Simulation summary

ordered ZnZr<sub>0.5</sub>Ti<sub>0.5</sub>O<sub>3</sub> in C2/m, No. 12 / rigid-ion Morse (force field) / unit cell volume (20 atoms) 248.9 Å³
spinel Cr<sub>2</sub>CuSe<sub>4</sub> / r²SCAN+rVV10 / unit cell volume 1102 Å³ / number of atoms in the cell 56 / volume per atom 19.67 Å³
AlCuBe<sub>2</sub>Te<sub>4</sub> in I-42m, No. 121 / HSE06 / unit cell volume (Z = 2) 398.9 Å³ / volume per atom 24.93 Å³
Li2HgI4 in Pmm2 / HSE06 / volume of the conventional unit cell (7 atoms) 258.6 Å³ / volume per atom 36.94 Å³
MoSeTe in P-3m1, No. 164 / PBE+D3(BJ) / unit cell volume (6 atoms) 131.3 Å³ / volume per atom 21.88 Å³
In<sub>4</sub>Mg<sub>6</sub>Ca in P-6m2, No. 187 / r²SCAN / volume of the conventional unit cell 274.1 Å³ / number of formula units Z 1
K2Pb(SO4)2 in R-3m / PBE / cell volume (hexagonal axes) 580.3 Å³ / number of atoms in the cell 39 / volume per atom 14.88 Å³
Ta3Au in Fm-3m / PBEsol / unit cell volume (Z = 4) 277.7 Å³ / volume per atom 17.35 Å³
Ga<sub>4</sub>Ag<sub>4</sub>ScZr<sub>3</sub> in C2/m, No. 12 / PBEsol / unit-cell volume 426.9 Å³ / number of atoms in the cell 24
Sn2GeSiO8 in Pmmm / rigid-ion Morse (force field) / cell volume 125.3 Å³ / number of atoms in the cell 12
LiCl in P6<sub>3</sub>/mmc, No. 194 / HSE06 / volume of the conventional unit cell (4 atoms) 78.65 Å³
Hg<sub>4</sub>PdZr<sub>3</sub> in I4/mmm, No. 139 / PBEsol / volume of the unit cell 319.7 Å³ / number of formula units Z 2 / volume per atom 19.98 Å³
Li<sub>3</sub>RhLa<sub>4</sub> in Pmm2, No. 25 / PET-MAD-S 1.6 (machine-learned potential) (remark: doubtful: it relaxed to a cell whose proportions differ from the given one's by over 8%) / unit cell volume 218.6 Å³ / number of formula units Z 1
PtSnGe in F-43m, No. 216 / PBEsol / unit cell volume (12 atoms) 243.6 Å³
In<sub>5</sub>NiCo<sub>4</sub> in P4/mmm, No. 123 / PBEsol / unit cell volume 146.4 Å³ / number of atoms in the cell 10
Nb<sub>2</sub>V in Cmmm, No. 65 / MS1 / unit-cell volume 196.5 Å³ / number of atoms in the cell 12
κ-Ga<sub>2</sub>O<sub>3</sub> in Pna2<sub>1</sub>, No. 33 / r²SCAN / unit-cell volume 406.0 Å³ / number of formula units Z 8
SrGeS<sub>2</sub> in P4/mmm, No. 123 / PET-OMat-S (machine-learned potential) / volume of the conventional unit cell (Z = 1) 97.76 Å³
RuWN<sub>2</sub> in P3m1, No. 156 / PET-MAD-S 1.6 (machine-learned potential) / unit cell volume (16 atoms) 162.3 Å³ / volume per atom 10.14 Å³
NbMoReWS8 in Pmm2 / LDA / cell volume V 202.4 Å³ / number of atoms in the cell 12
SbVC<sub>2</sub> in R3m, No. 160 / LDA / unit cell volume (hexagonal axes) 192.4 Å³ / number of formula units Z 3 / volume per atom 16.03 Å³
BiPTa<sub>2</sub>O<sub>4</sub>Se<sub>4</sub> in Cm, No. 8 / PBE / unit cell volume 555.3 Å³ / number of atoms in the cell 24
Mn<sub>6</sub>LuSe<sub>8</sub> in Fm-3m, No. 225 / PET-OMat-S (machine-learned potential) (remark: not the ground state) / unit cell volume 1783 Å³ / number of formula units Z 4 / volume per atom 29.72 Å³
ordered MnHg<sub>0.5</sub>Cd<sub>0.5</sub> in Fm-3m, No. 225 / PBE / cell volume 285.7 Å³ / number of atoms in the cell 16
Al<sub>2</sub>Zn<sub>3</sub>Se<sub>6</sub> in R3, No. 146 / PBEsol / unit-cell volume (hexagonal axes) 772.1 Å³ / number of formula units Z 3 / volume per atom 23.40 Å³
yuanjiangite (SnAu) / WC / unit cell volume 90.72 Å³ / number of atoms in the cell 4 / volume per atom 22.68 Å³
C<sub>5</sub>H<sub>8</sub>Cl<sub>3</sub>GaN<sub>2</sub> in C2/c, No. 15 / r²SCAN+rVV10 / unit cell volume 1894 Å³ / number of atoms in the cell 152
IrRuCaP<sub>2</sub> in I-4m2, No. 119 / r²SCAN / unit cell volume 159.0 Å³ / number of formula units Z 2
CuSbCl<sub>4</sub> in P2/m, No. 10 / vdW-DF2 / cell volume V 155.8 Å³ / number of atoms in the cell 6
AuRbCl<sub>4</sub> in C2/c, No. 15 / revPBE+D3 / unit cell volume (24 atoms) 707.3 Å³
CuAg<sub>2</sub>O<sub>2</sub> in R-3m, No. 166 / PET-OMat-S (machine-learned potential) / unit cell volume (hexagonal axes, 15 atoms) 187.0 Å³ / volume per atom 12.47 Å³
rhombohedral BaTiO3 in R3m / PET-OMat-S (machine-learned potential) / volume of the conventional unit cell (hexagonal axes) 203.5 Å³ / number of formula units Z 3